First-principles data

DFT-HSE06 run on NaCaF4 [C2/m] finished: calculated electronic band gap = 2.59 eV
PET-OMat-S+D3(BJ) (machine-learned potential) run on tetragonal Be₂SnGeP₄ [I4̄, no. 82], -1% (001) biaxial strain finished: lowest optical phonon frequency at Γ (imaginary shown as negative) = 113.1 1/cm
HSE06+D3(BJ) run on triclinic C₂₅H₂₀BrNO₃ [P1, no. 1], under an applied pressure of 1.5 GPa finished: calculated electronic band gap = 4.05 eV
DFT-r2SCAN run on tetragonal calcium squarate [I4₁/amd, no. 141] (remark: without LO-TO splitting) finished: highest optical phonon frequency at Γ = 2279 1/cm